With DFT-PBEsol, we obtain for In2N4SnZn (Pm, #6) a cell volume of 115.9 Å³, a number of formula units Z of 1 and a volume per atom of 14.48 Å³.
Calculations on MgGaAs (C2) with DFT-PBEsol yield a cell volume (Z = 4) of 268.5 Å³.
With PBEsol+D3, we obtain for chalcopyrite CuInTe2 a volume of the unit cell (Z = 4) of 456.6 Å³.
With DFT (LDA), we obtain for MgHfZn (P4/nmm) a volume of the conventional unit cell (Z = 2) of 108.8 Å³ and a volume per atom of 18.14 Å³.
Calculations on GaN5Sc4 (R-3m, #166) with AM05 yield a unit cell volume (hexagonal axes) of 324.7 Å³ and a number of formula units Z of 3.
With DFT-r2SCAN, we obtain for AlCuTi4 (P4/mmm, #123) a unit cell volume of 95.70 Å³ and a number of atoms in the cell of 6.
Calculations on B-phase O2V with PET-OMat-S (machine-learned potential) yield a volume of the unit cell (Z = 8) of 288.4 Å³ and a volume per atom of 12.02 Å³.
With DFT-r2SCAN, we obtain for C2UV (R-3m, #166) a conventional cell volume (hexagonal axes, Z = 3) of 139.2 Å³.
Calculations on Ga2PbTe (I-42d) with r2SCAN+rVV10 yield a unit cell volume of 493.9 Å³ and a number of atoms in the cell of 16.
With PET-OMat-S (machine-learned potential), we obtain for Cl6CsRbSn2 (P4/mmm, #123) a cell volume of 355.1 Å³ and a number of formula units Z of 1.
With DFT-PBEsol, we obtain for NbSi2W (P4mm, #99) a unit-cell volume (4 atoms) of 58.33 Å³.
With PET-MAD-S 1.6 (machine-learned potential), we obtain for Nb2VN3 (R32) a unit cell volume (hexagonal axes, 18 atoms) of 183.6 Å³.